DFT results

With r2SCAN+U+rVV10, we obtain for Tl3CaMn2Cl9 in P-3m1 a n(Tl 6s) per atom summed over filled states of 2.0, an occupied Tl 6s band centre relative to the VBM of -3.31 eV, a n(Tl 6p) per atom summed over filled states of 0.6, a n(Mn 3d) per atom summed over filled states of 5.2, an occupied Mn 3d band centre relative to the VBM of -2.39 eV and a n(Cl 3p) per atom summed over filled states of 5.6. Calculations on Ba2RhTiO6 in Fm-3m with r2SCAN yield a ħω_p of 1.95 eV, an RMS Fermi velocity of 2.34 ×10⁵ m/s, a resistivity–mean free path product (ρλ) of 31.2 ×10⁻¹⁶ Ω m² and a charge-current spin polarization P_j of -100 %. With r2SCAN, we obtain for tetragonal CaMg₂ in No. 139 a DOS at E_F of 0.46 per eV per atom. Calculations on monoclinic Cs₃KSb₂O₅ in No. 8 with r2SCAN+rVV10 shifted to the HSE06 gap yield a refractive index at 589 nm in a direction 26° from the a axis of 1.82, an index of refraction along b at a wavelength of 589 nm of 1.89 and a n at 589 nm along the indicatrix axis 32° from the crystallographic c axis of 1.92. With PET-OMat-S (machine-learned potential), we obtain for tetragonal Mn₂AlPb in No. 107 a frequency of the lowest Γ-point optical mode (negative values denote imaginary frequencies) of 51.59 1/cm. Calculations on the (0001) rhombohedral NiPt₂ surface in No. 166 (slab: large) with r2SCAN yield an energy of fluorine adsorption with the regularized-restored SCAN (r²SCAN) functional of 0.83 eV. Calculations on rhombohedral NaZr₂AsTe₂ in No. 166 with BLYP yield an electronic DOS in a window of about ±0.2 eV centered on the Fermi energy of 0.335 states/eV per atom. Calculations on P_S in rhombohedral ZrS₂ in No. 166 (growth environment most conducive to this defect, lattice site 6c (0, 0, 0.38)) with r2SCAN+rVV10 with HSE06 band edges yield a defect formation energy with E_F halfway between the VBM and CBM of 1.82 eV. With r2SCAN, we obtain for tetragonal CuAu₄Zn₄ in No. 139 a DOS(E_F) (with SOC) of 0.27 per eV per atom. With r2SCAN+U, we obtain for monoclinic CaVO₂ in No. 12 a bulk modulus of 144 GPa. Calculations on Pnma Cr3C(010) on P-3m1 La2O3(0001) with r2SCAN+rVV10 (remark: this method failed a lab check: work of separation) yield a work of separation (WoS) of 2.53 J m-2. With r2SCAN, we obtain for orthorhombic BaTe₂O₆ in No. 63 a density of 6.12 g/cm^3, an energy relative to competing phases of -21 meV atom⁻¹ and a cohesive energy of 4.30 eV per atom. Calculations on amorphous TaYO4 on GaN with r2SCAN with hybrid band edges (remark: a learned potential made the glass) yield a valence-edge offset (barrier for holes) of 1.154 eV. Calculations on cubic BaScB₁₂ in No. 225 with r2SCAN yield a DOS at E_F of 0.10 per eV per atom. With r2SCAN, we obtain for tetragonal Zr₅SbP₂ in No. 140 an elastic shear modulus of 85.6 GPa, a Young's modulus of 213 GPa, a Poisson coefficient of 0.24, a density of 6.81 g/cm^3, an inverse volume compressibility of 137 GPa and a universal elastic anisotropy index of 0.02. Calculations on the In_Ge–P_Ge center in Ge with HSE06 (remark: shallow levels aren't counted) yield an only stable defect charge of 0 e.